DFT results

## W6Ge2P [P-62m, #189]
r2SCAN meta-GGA results
unit cell volume: 133.7 Å³
number of atoms in the cell: 9
volume per atom: 14.85 Å³

## Ni4Pt [Imma, #74]
r2SCAN meta-GGA results
unit cell volume: 233.4 Å³
number of atoms in the cell: 20

## RbBiSTe [R3m, #160]
r2SCAN+rVV10 results
unit cell volume (hexagonal axes): 396.0 Å³
number of formula units Z: 3

## CaSeO4 [I41/a]
r2SCAN meta-GGA results
unit cell volume (Z = 4): 297.1 Å³

## T12-silicon
r2SCAN meta-GGA results
unit cell volume: 250.1 Å³
number of atoms in the cell: 12

## Janus SnSSe [P3m1, #156]
optB88-vdW results
unit cell volume (3 atoms): 76.34 Å³
volume per atom: 25.45 Å³

## TaPtCuZn [F-43m]
PET-OMAD-S (machine-learned potential) results
unit cell volume: 231.5 Å³
number of atoms in the cell: 16

## Cu2NiIn [F-43m, #216]
GGA-PBE results
unit cell volume: 222.9 Å³
number of formula units Z: 4